Simulation summary

1. Al₂C₂La₃Ti₃ (No. 69): DFT-r2SCAN average distance between La and its 2 nearest neighbours 2.636 angstrom